Simulation summary

r2SCAN+D3(BJ) run on Sn3S2Se2Te2 (P3m1) (remark: doubtful) finished: conventional cell volume = 244.5 Å³, number of atoms in the cell = 9, volume per atom = 27.16 Å³
LAK run on Ti8CN (Fm-3m) finished: volume of the conventional unit cell = 608.5 Å³, number of atoms in the cell = 40
WC run on BaFe2Si2N (I4/mmm) finished: unit cell volume (12 atoms) = 184.9 Å³
r²SCAN run on MnAlSi (Pnma) finished: cell volume (12 atoms) = 142.0 Å³, volume per atom = 11.83 Å³
PET-OMat-S (machine-learned potential) run on rubidium osmium sulfide (RbOs2S6) (Fd-3m) finished: cell volume V = 1797 Å³, number of formula units Z = 8, volume per atom = 24.95 Å³
GGA-PBE run on SrCO3 (Ama2) finished: conventional cell volume = 295.0 Å³, number of atoms in the cell = 20, volume per atom = 14.75 Å³
r²SCAN run on Pd-Pt-Al compound Pd8PtAl2 (C2/m) finished: volume of the unit cell (Z = 2) = 322.5 Å³
r²SCAN run on ZrGeTe (P4/nmm) finished: unit-cell volume (6 atoms) = 143.2 Å³
r²SCAN run on Cu2CoSiS4 (I-42m) (remark: not the ground state) finished: cell volume = 281.2 Å³, number of formula units Z = 2, volume per atom = 17.58 Å³
HSE run on Pb2SnSTe2 (Imm2) finished: cell volume V (12 atoms) = 375.3 Å³
r²SCAN run on SrCa3Al3Si5 (Pmm2) finished: cell volume (Z = 1) = 265.6 Å³
r²SCAN run on Sc3Co2ZnIn3 (P-6) finished: conventional cell volume (Z = 1) = 164.3 Å³
PET-OMat-S (machine-learned potential) run on copper gold antimonide (CuAuSb) (P4/nmm) finished: unit-cell volume = 125.6 Å³, number of atoms in the cell = 6
r2SCAN-L run on TiRh3Al2 (Cmme) finished: volume of the unit cell = 334.3 Å³, number of formula units Z = 4
r2SCAN+rVV10 run on RbKTlCl3 (P21/m) finished: volume of the unit cell = 386.0 Å³, number of atoms in the cell = 12, volume per atom = 32.17 Å³
r²SCAN run on Sr-Mg-Au compound Sr2MgAu (Amm2) finished: cell volume = 270.0 Å³, number of formula units Z = 2